At the DFT-PBE level, a neutral In vacancy (site 1 of 2) in ScInN2 in P2/m (24-atom cell, from the pure elements) (remark: doubtful: it includes the strain energy of another functional's geometry) shows a formation energy of 4.2 eV.
According to DFT-PBEsol, neutral C_i in MgAl3B8 in Pmmm (48-atom cell, chemical potentials of the pure elements) has a formation energy of 3.4 eV.